Computed values

PET-OMat-S (machine-learned potential) gives ScPdGa (space group P-6m2) a frequency of the lowest Γ-point optical mode (negative values denote imaginary frequencies) of 90.01 cm^-1.

r²SCAN+rVV10 predicts that P6422 TaSi2(10-11) on Pnma NiGe(101) has a work of separation of 3.13 J/m^2, a shortest nearest-neighbour distance across the interface of 2.12 Å and a CPD of -0.12 eV.

r²SCAN predicts that AgPO3 (space group Pnma) has an energy above the convex hull of 60 meV atom⁻¹, a crystal binding energy relative to isolated atoms of 4.60 eV atom⁻¹ and a density of 4.48 g cm⁻³.

r²SCAN gives Ti2NbC (space group C2/m) a B0 of 158 GPa.

r²SCAN+U predicts that BaCuIrO5 (space group C2/c) has an average Bader volume per Ba atom of 22.1 Å3, an average Bader volume per Cu atom of 11.7 Å3, an average Bader volume per Ir atom of 10.7 Å3 and an average Bader volume per O atom of 12.8 Å3.

MACE-MPA-0 (machine-learned potential) gives Ir3B2 (space group Imma) an E_f of -0.20 eV atom⁻¹.

r²SCAN predicts that RhPd8Ag2 (space group C2/m) has a total magnetic moment per atom of 0.36 μ_B/atom.

r²SCAN predicts that BaMgSiO4 (space group P63) has a Kurtz–Perry effective second-harmonic generation coefficient dKP of 0.79 pm/V, a maximum SHG coefficient d for parallel pump and harmonic polarizations of 1.31 pm/V and a nonlinear optical Miller delta δM of 0.136 pm/V.

r²SCAN predicts that SrPtCuIn5 (space group Imm2) has an optical absorption per unit volume of a small spherical particle in water between 400 and 700 nm of 14 μm²/μm³ and an optical absorption per unit volume of a small spherical particle in water between 700 and 1350 nm of 3.4 μm²/μm³.

r²SCAN gives La2Mg4NiRh (space group Amm2) a (ρλ)_max (worst transport axis) of 31.6 ×10⁻¹⁶ Ω m².

r²SCAN+rVV10 gives KHgSbS3 (space group C2/c) an energy separation between the two highest valence bands of 0.02 eV.

r²SCAN+rVV10 with HSE06 band edges gives a fluorine atom occupying a tellurium lattice site in NiAs-type MgTe (growth conditions giving the lowest defect formation energy) a defect formation energy ΔHD,q (q = +1, EF = EV) of 0.10 eV and a defect formation energy ΔHD,q (q = 0, EF = EV) of 1.60 eV.

r²SCAN gives Ba2RuO5 (space group I4mm) a K/G of 2.46, a vl of 3.94 km s⁻¹, a vt of 2.02 km s⁻¹, a vm of 2.27 km s⁻¹, a Debye temperature of 260 K and an amorphous limit of the lattice thermal conductivity of 0.66 W/m·K.

r²SCAN gives AgZnRhF6 (space group P-31c) a hole effective mass mh* in the (001) plane of 5.6 m_e and a c-axis hole mass mh,c of 2.9 m_e.

r²SCAN gives AlAsTe (space group Pca21) an average Bader volume per Al atom of 7.5 Å3, an average Bader volume per As atom of 28.6 Å3 and an average Bader volume per Te atom of 33.3 Å3.

r²SCAN + SOC predicts that mobile electrons in Si3C (space group P-4m2) (remark: The undoped crystal's own electrons and holes change the coefficient by 10 μV/K or more up to 10²⁰ per cm³ at 300 K, up to 10²⁰ at 600 K and up to 10²¹ at 900 K, and the second set's often at heavier doping and lower temperature too. Those values, of which some even have their sign reversed, hang on the overlap, and on giving electrons and holes the same relaxation time. r2SCAN can close a real gap. HSE06 gives these bands no gap) has a Seebeck coefficient (1e+18 cm⁻³ doping, 600 K) of 34 μV/K, a Seebeck coefficient (1e+19 cm⁻³ doping, 600 K) of 33 μV/K, a Seebeck coefficient (1e+20 cm⁻³ doping, 600 K) of 21 μV/K and a Seebeck coefficient (1e+21 cm⁻³ doping, 600 K) of -38 μV/K.

r²SCAN gives Y6NiRh5 (space group Cmmm) an intensity reflection coefficient at 450 nm of 36 %, an intensity reflection coefficient at 550 nm of 41 %, an intensity reflection coefficient at 633 nm of 55 % and an intensity reflection coefficient at 650 nm of 57 %.

r²SCAN+rVV10 gives cubic LaPt2(111)/cubic Ir(111) a work of separation of 3.81 J/m^2, a shortest nearest-neighbour distance across the interface of 2.72 Å and a CPD of -1.67 eV.

r²SCAN predicts that Ba2IrGe2 (space group C2/m) has a computed band gap with SOC of 0.00 eV.

r²SCAN+rVV10 gives orthorhombic Sr2SnS4(010)/orthorhombic SrV2O6(001) a work of separation of 0.58 J/m^2, a shortest nearest-neighbour distance across the interface of 2.52 Å and an interfacial dipole energy of -0.29 eV.

HSE06 + SOC gives ZnMoN2 (space group P63/mmc) an intrinsic Seebeck coefficient at 600 K of -179 μV/K and an intrinsic Seebeck coefficient at 900 K of -134 μV/K.

r²SCAN+rVV10 gives a film of Rh(111) on MgGa2O4(001) (spinel structure) an interlayer distance at the interface of 2.25 Å.

PET-MAD-S 1.6 (machine-learned potential) gives Li2CuBiS4 (space group Pc) a frequency of the lowest Γ-point optical mode (negative values denote imaginary frequencies) of 43.58 cm^-1.

r²SCAN gives LaAl4 (space group Imma) a La 5d partial density of states at the Fermi level per eV per La atom of 0.35, a La 4f partial density of states at the Fermi level per eV per La atom of 0.099 and an Al 3p partial density of states at the Fermi level per eV per Al atom of 0.20.

r²SCAN predicts that Y2MgIr3Ge4 (space group P-4m2) has a germanium 4p occupation number per atom of 3.0 and a centre of gravity of the occupied Ge 4p states with respect to the Fermi energy of -3.74 eV.

r²SCAN predicts that Au4Zn3 (space group R-3) has a real permittivity ε′ at 633 nm of -13 and an imaginary part of the dielectric constant at a wavelength of 633 nm of 7.1.

r²SCAN+U gives NpAm2O6 (space group P-3m1) a (ρλ)_max (worst transport axis) of 39.1 ×10⁻¹⁶ Ω m² and a spin polarization of the current of 100 %.

r²SCAN+rVV10 gives a bilayer of AgC2S2O6F6 (remark: this method failed a lab check: normal stiffness) an interlayer normal stiffness of 49.3 GPa/nm.

r²SCAN gives Ta2MnRh (space group P4/mmm) a real permittivity ε′ at 633 nm of 6.9 and an imaginary part of the dielectric constant at a wavelength of 633 nm of 29.

r²SCAN predicts that La2MgAl (space group Fm-3m) has an imaginary part of the interband dielectric function at 0.5 eV of 16, an imaginary part of the interband dielectric function at 0.75 eV of 38, an imaginary part of the interband dielectric function at 1 eV of 39, an imaginary part of the interband dielectric function at 1.25 eV of 38, an imaginary part of the interband dielectric function at 1.5 eV of 32 and an imaginary part of the interband dielectric function at 2 eV of 25.

r²SCAN predicts that ScAg8 (space group I4/mmm) has a real permittivity ε′ at 633 nm of -8.5 and an imaginary part of the dielectric constant at a wavelength of 633 nm of 8.8.

SevenNet-l3i5 (machine-learned potential) predicts that TlCu7O4 (space group C2/m) (remark: doubtful: it relaxed to a cell whose proportions differ from the given one's by over 8%; without LO-TO splitting) has a highest-frequency Γ mode without LO–TO splitting of 610 cm^-1.